Calculated properties

DFT (r2SCAN) predicts that ScNi₆Ge₆ [Immm] has an energy above the convex hull of 39 meV atom⁻¹, a crystal binding energy relative to isolated atoms of 4.61 eV/atom, an electronic density of states at the Fermi level N(EF) of 0.30 per eV per atom, a bare Sommerfeld coefficient of 9.1 mJ/(mol K²) and a density of 8.04 g/cm^3. Experiment gives ScNi6Ge6 (P6/mmm) a density of 7.72 g/cm³.

r2SCAN+U gives BiCu₃Ni₄O₁₂ [Im-3] an energy above the convex hull of 56 meV atom⁻¹, an electronic density of states at the Fermi level N(EF) of 0.18 per eV per atom, a bare Sommerfeld coefficient of 8.4 mJ/(mol K²), a density of 7.25 g/cm^3 and a formation enthalpy with spin-orbit coupling of -0.841 eV/atom.

DFT (r2SCAN) predicts that Li₄MgAu₂Sn [P-4m2] has an energy above the convex hull of 11 meV atom⁻¹, a crystal binding energy relative to isolated atoms of 2.76 eV/atom, an electronic density of states at the Fermi level N(EF) of 0.28 per eV per atom, a bare Sommerfeld coefficient of 5.20 mJ/(mol K²), a density of 7.01 g/cm^3 and a formation enthalpy with spin-orbit coupling of -0.505 eV/atom.

DFT (r2SCAN) predicts that Mn4CuZnC2 [P-6m2] has an energy above the convex hull of 75 meV atom⁻¹, a crystal binding energy relative to isolated atoms of 4.21 eV/atom, an electronic density of states at the Fermi level N(EF) of 0.34 per eV per atom, a bare Sommerfeld coefficient of 6.48 mJ/(mol K²) and a density of 6.96 g/cm^3.

DFT (r2SCAN) gives Ti₂RuRh [P4/mmm] an energy above the convex hull of 22 meV atom⁻¹, a crystal binding energy relative to isolated atoms of 6.08 eV/atom, an electronic density of states at the Fermi level N(EF) of 0.69 per eV per atom, a bare Sommerfeld coefficient of 6.48 mJ/(mol K²) and a density of 8.55 g/cm^3.

DFT (r2SCAN) gives SrCuIn₃ [I4mm] an energy above the convex hull of 12 meV atom⁻¹, a crystal binding energy relative to isolated atoms of 2.97 eV/atom, an electronic density of states at the Fermi level N(EF) of 0.36 per eV per atom, a bare Sommerfeld coefficient of 4.30 mJ/(mol K²) and a density of 6.61 g/cm^3.

DFT (r2SCAN) predicts that Ni₄Rh₂Pt₃ [C2/m] has an energy above the convex hull of 63 meV atom⁻¹, a crystal binding energy relative to isolated atoms of 5.20 eV/atom, an electronic density of states at the Fermi level N(EF) of 0.96 per eV per atom, a bare Sommerfeld coefficient of 20.43 mJ/(mol K²), a density of 14.4 g/cm^3 and a formation enthalpy with spin-orbit coupling of -0.028 eV/atom.

DFT (r2SCAN) gives PtAgZn₆ [P-6m2] an energy above the convex hull of 48 meV atom⁻¹, a crystal binding energy relative to isolated atoms of 2.38 eV/atom, an electronic density of states at the Fermi level N(EF) of 0.27 per eV per atom, a bare Sommerfeld coefficient of 5.12 mJ/(mol K²), a density of 10.08 g/cm^3 and a formation enthalpy with spin-orbit coupling of -0.198 eV/atom.

DFT (r2SCAN) gives Pd₉AuGa₂ [P4/mmm] an energy above the convex hull of 36 meV atom⁻¹, a crystal binding energy relative to isolated atoms of 4.16 eV/atom, an electronic density of states at the Fermi level N(EF) of 0.73 per eV per atom, a bare Sommerfeld coefficient of 20.5 mJ/(mol K²), a density of 11.99 g/cm^3 and a formation enthalpy with spin-orbit coupling of -0.328 eV/atom.

DFT (r2SCAN) gives TiWSi [Pnma] an energy above the convex hull of 10 meV atom⁻¹, a crystal binding energy relative to isolated atoms of 6.35 eV/atom, an electronic density of states at the Fermi level N(EF) of 0.42 per eV per atom, a bare Sommerfeld coefficient of 2.97 mJ/(mol K²), a density of 9.48 g/cm^3 and a formation enthalpy with spin-orbit coupling of -0.563 eV/atom.

DFT (r2SCAN) predicts that CdMnPtO6 [P-31c] has an energy above the convex hull of 119 meV atom⁻¹, a crystal binding energy relative to isolated atoms of 4.10 eV/atom, an electronic density of states at the Fermi level N(EF) of 0.32 per eV per atom, a bare Sommerfeld coefficient of 6.75 mJ/(mol K²), a density of 7.27 g/cm^3 and a formation enthalpy with spin-orbit coupling of -1.107 eV/atom.

DFT (r2SCAN) predicts that AcMn₂H₆ [P6/mmm] has an energy above the convex hull of 0.0 meV atom⁻¹, a crystal binding energy relative to isolated atoms of 3.05 eV/atom, an electronic density of states at the Fermi level N(EF) of 0.32 per eV per atom, a bare Sommerfeld coefficient of 6.84 mJ/(mol K²), a density of 6.31 g/cm^3 and a formation enthalpy with spin-orbit coupling of -0.379 eV/atom.

r2SCAN+rVV10 predicts that IrIn4S2 [C2/m] has an energy above the convex hull of 67 meV atom⁻¹, a crystal binding energy relative to isolated atoms of 3.92 eV/atom, an electronic density of states at the Fermi level N(EF) of 0.15 per eV per atom, a bare Sommerfeld coefficient of 2.45 mJ/(mol K²), a density of 7.16 g/cm^3 and a formation enthalpy with spin-orbit coupling of -0.440 eV/atom.

DFT (r2SCAN) gives WMo₂Si₆ [C222] an energy above the convex hull of 43 meV atom⁻¹, a crystal binding energy relative to isolated atoms of 5.62 eV/atom, an electronic density of states at the Fermi level N(EF) of 0.007 per eV per atom, a bare Sommerfeld coefficient of 0.144 mJ/(mol K²), a density of 7.54 g/cm^3 and a formation enthalpy with spin-orbit coupling of -0.366 eV/atom.

DFT (r2SCAN) predicts that Pd₈Sb₂Se [C2/m] has an energy above the convex hull of 58 meV atom⁻¹, a crystal binding energy relative to isolated atoms of 4.01 eV/atom, an electronic density of states at the Fermi level N(EF) of 0.37 per eV per atom, a bare Sommerfeld coefficient of 9.7 mJ/(mol K²), a density of 10.61 g/cm^3 and a formation enthalpy with spin-orbit coupling of -0.324 eV/atom.

DFT (r2SCAN) gives MgMoPd₆ [P4/mmm] an energy above the convex hull of 0.0 meV atom⁻¹, a crystal binding energy relative to isolated atoms of 4.29 eV/atom, an electronic density of states at the Fermi level N(EF) of 0.26 per eV per atom, a bare Sommerfeld coefficient of 4.80 mJ/(mol K²) and a density of 10.54 g/cm^3.